Computed values

crystal  symmetry  theory  remark  magnetic moment [μB per formula unit]
Fe2Rh3Si  P-3m1  r2SCAN  -  0.00
AlB3N4  P-43m  HSE06  -  0.00
Ba3Ag  Pnma  r2SCAN  the magnetic order is undecided  0.89
pyrochlore Nd2Pt2O7  -  r2SCAN  4f moments left out  0.00
W2CoPtNi2  P4mm  WC  another spin order may be lower  1.69
NiPtGeO5  P21/c  r2SCAN+U  -  0.00
americium(II) oxide  Fm-3m  r2SCAN  the magnetic order is undecided  0.00
VNb2TaS8  Cmmm  PBEsol  another spin order may be lower  1.24
CeAu4Zn2  I4/mmm  WC  -  0.00
NbV3Au4Al4  C2/m  r2SCAN  not the ground state  6.89
Rb2KUBr8  P2/m  r2SCAN+U  -  1.00
Ni2InAlO5  P63/mmc  r2SCAN  -  0.00
CsGaO2  I-42d  r2SCAN+rVV10  -  0.00
RbKLiAlAs2  C2/m  HSE06+D3  -  0.00
Na6CoO4  P63mc  r2SCAN  -  0.00
Ca7Sb3N2  I4/mmm  r2SCAN+rVV10  -  0.00
Cr2AsO6  P42/mnm  r2SCAN+U  -  5.00
Pb2ZnMoO6  R3m  r2SCAN  -  0.00
CoIBr  I212121  r2SCANh  -  0.00
Ni10Au2InCo3  Pmmm  PBEsol  another spin order may be lower  10.36
TeF5  P1  r2SCAN+D4  -  0.00
C16H26Cl2CoN2O2  P-1  r2SCAN+rVV10  -  3.00
PrMgNi4  F-43m  r2SCAN  4f moments left out; the magnetic order is undecided  0.68
K2LaCdF8  Pmmm  r2SCAN  -  1.00